Simulation summary

ordered GeSe0.8S0.2 (C2/m), hole transport
functional: HSE06+SOC
maximum PF/τ at 300 K: 6.4 ×10¹⁰ W/(m K² s)
maximum PF/τ at 600 K: 38 ×10¹⁰ W/(m K² s)
maximum PF/τ at 900 K: 90 ×10¹⁰ W/(m K² s)

orthorhombic La2Ti2O7 (Cmc21), hole transport
functional: r2SCAN+SOC
maximum PF/τ at 300 K: 9.1 ×10¹⁰ W/(m K² s)
maximum PF/τ at 600 K: 14 ×10¹⁰ W/(m K² s)
maximum PF/τ at 900 K: 17 ×10¹⁰ W/(m K² s)

Cu2SnTe3 (Imm2), conduction electrons
functional: r2SCAN+SOC
remark: The undoped crystal's own electrons and holes change the coefficient by 10 μV/K or more up to 10²⁰ per cm³ at 300 K, up to 10²⁰ at 600 K and up to 10²⁰ at 900 K, and the second set's often at heavier doping and lower temperature too. Those values hang on the overlap, and on giving electrons and holes the same relaxation time. r2SCAN can close a real gap. HSE06 gives these bands no gap
maximum PF/τ at 300 K: 9.1 ×10¹⁰ W/(m K² s)
maximum PF/τ at 600 K: 27 ×10¹⁰ W/(m K² s)
maximum PF/τ at 900 K: 36 ×10¹⁰ W/(m K² s)

Na2AgAs (Cmcm), conduction electrons
functional: HSE06+SOC
maximum PF/τ at 300 K: 7.7 ×10¹⁰ W/(m K² s)
maximum PF/τ at 600 K: 26 ×10¹⁰ W/(m K² s)
maximum PF/τ at 900 K: 51 ×10¹⁰ W/(m K² s)

PbTi2O6 (C2/m), electrons
functional: r2SCAN+SOC
maximum S²σ/τ at 300 K for abs(S) ≥ 100 μV/K: 4.2 ×10¹⁰ W/(m K² s)

alpha-TeO2, conduction electrons
functional: HSE06+SOC
maximum PF/τ at 300 K: 16 ×10¹⁰ W/(m K² s)
maximum PF/τ at 600 K: 38 ×10¹⁰ W/(m K² s)
maximum PF/τ at 900 K: 53 ×10¹⁰ W/(m K² s)

LiGeNbO5 (Pnma), hole transport
functional: HSE06+SOC
maximum PF/τ at 300 K: 12 ×10¹⁰ W/(m K² s)
maximum PF/τ at 600 K: 18 ×10¹⁰ W/(m K² s)
maximum PF/τ at 900 K: 20 ×10¹⁰ W/(m K² s)

Sr2BiSbO6 (C2/m), hole transport
functional: r2SCAN+SOC
maximum PF/τ at 300 K: 15 ×10¹⁰ W/(m K² s)
maximum PF/τ at 600 K: 31 ×10¹⁰ W/(m K² s)
maximum PF/τ at 900 K: 42 ×10¹⁰ W/(m K² s)